Calculated properties

We ran r²SCAN+rVV10 on CsTlO (F-43m) and found that its magnetic moment is 0.00 μB per formula unit.
We ran r²SCAN+rVV10 on LaRhIn2 (Cmcm) and found that its net magnetic moment is 0.00 μB per formula unit.
When trinickel tetrasulfide (Ni₃S₄) (No. 164) is calculated with PBE, the total spin moment per formula unit is 0.00 μB.
We ran r²SCAN on ThMnSe3 (Cmcm) (remark: not the ground state) and found that its magnetic moment is 4.98 μB/formula unit.
When CaCo2O4 (P21/m) is calculated with r²SCAN+U, the total spin moment is 0.00 μB/formula unit.
When Cu₃BrCl₂ (No. 139) is calculated with r²SCAN+rVV10, the magnetic moment is 0.00 μB/formula unit.
We ran PBE on Co5B2P (I4/mcm) and found that its magnetic moment per formula unit is 0.00 μB.
When Mn₃FeIr₂ (No. 1) is calculated with r²SCAN (remark: the magnetic order is undecided), the magnetic moment is 0.00 μB/formula unit.
When NiPtGe₂ (No. 11) is calculated with r²SCAN, the total magnetic moment per formula unit is 0.00 μB.
When Na2LiVO4 (P-1) is calculated with r²SCAN, the net magnetic moment is 0.00 μB per formula unit.
When SrCa₂Ni₃Ir₃ (No. 5) is calculated with r²SCAN (remark: the magnetic order is undecided), the net magnetic moment is 0.61 μB/formula unit.
We ran r²SCAN on Mg₂VB₅ (No. 63) and found that its total magnetic moment is 0.00 μB per formula unit.
When Mn₂Co₃Au₃ (No. 47) is calculated with LDA (remark: another spin order may be lower), the net moment is 10.94 μB/formula unit.
When Zr6NiAl2 (P-62m) is calculated with r²SCAN, the total magnetic moment is 0.00 μB per formula unit.
We ran r²SCAN on ThSi3N (P-3m1) and found that its total magnetic moment per formula unit is 0.00 μB.
When Co3Ni3Cu (P63/m) is calculated with r²SCAN, the magnetic moment is 7.84 μB/formula unit.
When Ti₂V₄CN₅ (No. 156) is calculated with PBEsol (remark: another spin order may be lower), the total magnetic moment per formula unit is 1.52 μB.
We ran HSE06 on Pb₁₅RhS₃₂ (No. 1) and found that its net magnetic moment is 1.00 μB/formula unit.
We ran BLYP on Fe₄Sn₃ (No. 139) (remark: another spin order may be lower) and found that its net moment per formula unit is 9.38 μB.
We ran r²SCAN on Cu3TiO4 (C2/m) and found that its total magnetic moment is 0.00 μB/formula unit.
When SiO(SeO₃) (No. 14) is calculated with r²SCAN+rVV10, the total spin moment is 0.00 μB per formula unit.
When Mo₅Cr₁₁ (No. 6) is calculated with r²SCAN, the total magnetic moment per formula unit is 0.12 μ_B.
When Zn3WN4 (P-43m) is calculated with r²SCAN, the total magnetic moment is 0.00 μB/formula unit.
We ran r²SCAN on ScNi₁₂Sn₃ (No. 123) and found that its total spin moment is 0.98 μB/formula unit.
We ran r²SCAN+rVV10 on rubidium carbonate (Rb₂CO₃) (No. 14) and found that its total magnetic moment is 0.00 μB/formula unit.
When Sr₇Cu₁₆ZnO₂₄ (No. 8) is calculated with r²SCAN+U, the magnetic moment per formula unit is 0.00 μB.
When ZrFeP (No. 62) is calculated with r²SCAN, the net magnetic moment is 0.00 μB per formula unit.
We ran LDA+U on CoO (I-4m2) and found that its total magnetic moment is 0.00 μB/formula unit.
We ran r²SCAN on rhombohedral holmium oxyfluoride (remark: 4f moments left out) and found that its magnetic moment is 0.00 μB per formula unit.
We ran RPBE on orthorhombic lanthanum orthoferrite (remark: in its own antiferromagnetic order) and found that its net magnetic moment is 0.00 μB/formula unit.
When AlSi₂₉C₂₉N (No. 8) is calculated with r²SCAN, the net magnetic moment is 0.00 μB per formula unit.
We ran r²SCAN on Na₂CuO₂ (No. 71) and found that its magnetic moment is 0.00 μB per formula unit.